Within B3PW91, C2N4Sn [Pn-3m] is found to have a strong-absorption edge at α = 10 × 10⁴ cm⁻¹ of 6.644 eV, a reflectivity R(λ = 589 nm) of 3.738 %, a refractive index at 589 nm of 1.479, a k at 589 nm of 0.000, a refractive index at 193 nm of 2.014 and a k at 193 nm of 0.047.

Within mBJ, Pb3Te4Zn [P-43m] is found to have a strong-absorption edge at α = 10 × 10⁴ cm⁻¹ of 2.094 eV, a reflectivity R(λ = 589 nm) of 35.14 %, a refractive index at 589 nm of 3.844, a k at 589 nm of 0.494, a refractive index at 193 nm of 0.818 and a k at 193 nm of 1.574.

Within PBEsol, barium hexafluorostannate [R-3m] is found to have a strong-absorption edge at α = 10 × 10⁴ cm⁻¹ of 6.239 eV, a reflectivity R(λ = 589 nm) of 5.180 %, a refractive index at 589 nm of 1.589, a k at 589 nm of 0.000, a refractive index at 193 nm of 1.923 and a k at 193 nm of 0.211.

Within PBEsol, Cl2I2K2Mg [I4/mmm] (at 1.5 GPa) is found to have a strong-absorption edge at α = 10 × 10⁴ cm⁻¹ of 5.102 eV, a reflectivity R(λ = 589 nm) of 10.97 %, a refractive index at 589 nm of 1.991, a k at 589 nm of 0.000, a refractive index at 193 nm of 2.651 and a k at 193 nm of 1.490.

Within SCAN, LiAlSe2 [Aem2] is found to have a strong-absorption edge at α = 10 × 10⁴ cm⁻¹ of 4.053 eV, a reflectivity R(λ = 589 nm) of 16.52 %, a refractive index at 589 nm of 2.369, a k at 589 nm of 0.001, a refractive index at 193 nm of 2.425 and a k at 193 nm of 1.812.

CdMgTe2 [Amm2] (+3% uniaxial deformation along [010]) was studied in LAK, where its strong-absorption edge at α = 10 × 10⁴ cm⁻¹ equals 2.797 eV, its reflectivity R(λ = 589 nm) equals 22.11 %, its refractive index at 589 nm equals 2.764, its k at 589 nm equals 0.162, its refractive index at 193 nm equals 1.685 and its k at 193 nm equals 2.468.

Within HSE12, silver tetracyanoborate [P-43m] (under biaxial strain of +1.6% in the (001) plane, other dimensions fixed) is found to have a strong-absorption edge at α = 10 × 10⁴ cm⁻¹ of 6.704 eV, a reflectivity R(λ = 589 nm) of 4.541 %, a refractive index at 589 nm of 1.542, a k at 589 nm of 0.000, a refractive index at 193 nm of 1.934 and a k at 193 nm of 0.000.

Within GW (G₀W₀@HSE06), MgGa2SnO6 [P-3m1] is found to have a strong-absorption edge at α = 10 × 10⁴ cm⁻¹ of 5.871 eV, a reflectivity R(λ = 589 nm) of 8.050 %, a refractive index at 589 nm of 1.792, a k at 589 nm of 0.000, a refractive index at 193 nm of 1.941 and a k at 193 nm of 0.193.

GeO3Ti [P4mm] (at the lattice parameters of GeZrO3) was studied in HLE17, where its strong-absorption edge at α = 10 × 10⁴ cm⁻¹ equals 2.799 eV, its reflectivity R(λ = 589 nm) equals 18.40 %, its refractive index at 589 nm equals 2.503, its k at 589 nm equals 0.000, its refractive index at 193 nm equals 2.300 and its k at 193 nm equals 1.575.

La2PbI2 [R-3m] (-1% biaxial strain in the (001) plane) was studied in LDA, where its strong-absorption edge at α = 10 × 10⁴ cm⁻¹ equals 0.513 eV, its reflectivity R(λ = 589 nm) equals 28.15 %, its refractive index at 589 nm equals 2.504, its k at 589 nm equals 1.289, its refractive index at 193 nm equals 1.139 and its k at 193 nm equals 1.857.

Bi2N2OSTh4 [C222] was studied in r²SCAN, where its strong-absorption edge at α = 10 × 10⁴ cm⁻¹ equals 1.119 eV, its reflectivity R(λ = 589 nm) equals 39.84 %, its refractive index at 589 nm equals 4.015, its k at 589 nm equals 1.242, its refractive index at 193 nm equals 1.601 and its k at 193 nm equals 1.750.

Within r²SCAN, C2CsN2Rb [Pm] (1:1 superlattice) is found to have a strong-absorption edge at α = 10 × 10⁴ cm⁻¹ of 6.333 eV, a reflectivity R(λ = 589 nm) of 5.770 %, a refractive index at 589 nm of 1.632, a k at 589 nm of 0.000, a refractive index at 193 nm of 2.144 and a k at 193 nm of 0.218.